Calculated properties

With r2SCAN, we obtain for Ta21O25 (No. 65) a volume of 13.8 Å³/atom.
With r2SCAN, we obtain for NiZnGa2 (No. 63) a volume of 14.0 Å³/atom.
Calculations on PtSiP (Pbca) with r2SCAN yield a volume of 16.0 Å³/atom.
Calculations on Co3Zn5 (No. 65) with r2SCAN yield a volume of 12.5 Å³/atom.
Calculations on Cs2SnBr4I2 (No. 139) with LDA yield a volume of 35.4 Å³/atom.
Calculations on CrPd3Cu2 (No. 65) with r2SCAN yield a volume of 13.7 Å³/atom.
Calculations on La12Ga3N4 (No. 229) with r2SCAN+rVV10 yield a volume of 27.2 Å³/atom.
With LDA, we obtain for LiN3 (R-3m) a volume of 10.1 Å³/atom.
Calculations on Hf2AlSi2 (No. 71) ((010)-plane biaxial strain: +1.6%) with PET-MAD-S 1.6 (machine-learned potential) yield a volume of 16.8 Å³/atom.
Calculations on Ti2NbV (No. 216) with r2SCAN yield a volume of 17.1 Å³/atom.
With HSE06, we obtain for Ir3In4 (No. 166) a volume of 18.4 Å³/atom.
Calculations on BiCmS3 (Pnma) with r2SCAN yield a volume of 24.3 Å³/atom.
With HSEsol, we obtain for AgInTeSe (I212121) a volume of 29.9 Å³/atom.
With r2SCAN, we obtain for K2PmPuO6 (No. 225) a volume of 16.1 Å³/atom.
With r2SCAN+U, we obtain for Ni3Ge3V2O12 (No. 24) a volume of 10.4 Å³/atom.
Calculations on TaPt3Se8 (C2/m) (at 8 GPa) with r2SCAN+rVV10 yield a volume of 19.3 Å³/atom.